{"compound": "SrRu2Zn2B", "space_group": "P4/mmm", "method": "r2SCAN meta-GGA", "enthalpy of formation [eV atom⁻¹]": -0.25}
{"compound": "CaZnGa2Ge", "space_group": "I-4m2", "method": "r2SCAN+rVV10", "cell volume per atom [Å^3/atom]": 19.4}